Computed values

According to r2SCAN, Pb3SnS4 in P21/m has a volume of the unit cell (16 atoms) of 424.7 Å³ and a volume per atom of 26.54 Å³.

At the PBEsol level, α-sodium cobalt oxide shows a volume of the unit cell (hexagonal axes) of 111.3 Å³ and a number of formula units Z of 3.

At the PET-OMat-S (machine-learned potential) level, Sc3FeGa3Sn2 in P-62m shows a volume of the unit cell of 175.9 Å³ and a number of formula units Z of 1.

At the r2SCAN level, NiGe in I41/amd shows a volume of the unit cell of 101.4 Å³ and a number of atoms in the cell of 8.

At the r2SCAN level, Fe5Pt4Pd in P4/mmm shows a volume of the unit cell of 138.7 Å³ and a number of formula units Z of 1.

At the MACE-MPA-0 (machine-learned potential) level, Ti2Ru2CoCuAl2 in I-4 shows a volume of the unit cell of 436.6 Å³ and a number of formula units Z of 4.

According to r2SCAN+D3(BJ)-ATM, KIrSe2 in P-3m1 has a volume of the unit cell of 91.40 Å³, a number of formula units Z of 1 and a volume per atom of 22.85 Å³.

At the PBEsol level, Y3ScB8 in P6/mmm shows a volume of the unit cell of 136.3 Å³, a number of formula units Z of 1 and a volume per atom of 11.36 Å³.

According to r2SCAN+rVV10, Ge3ZnO4 in Pm has a volume of the unit cell (Z = 1) of 118.6 Å³.

At the r2SCAN level, YMgAu2Ga2 in P-3m1 shows a volume of the unit cell of 115.5 Å³, a number of atoms in the cell of 6 and a volume per atom of 19.25 Å³.

At the r2SCAN level, LiNi2TeO6 in R3 shows a volume of the unit cell (hexagonal axes) of 301.2 Å³, a number of atoms in the cell of 30 and a volume per atom of 10.04 Å³.

According to PET-OMat-S (machine-learned potential), LiC in I41/acd has a volume of the unit cell (32 atoms) of 378.8 Å³.